- Rh2RuY3 [Cmmm, No. 65]: r2SCAN ΔE_hull 0.0 meV per atom, cohesive energy per atom 5.63 eV/atom, N(EF) 0.35 per eV per atom, unrenormalized Sommerfeld coefficient γ0 4.98 mJ/(mol K²), mass density 8.03 g/cm3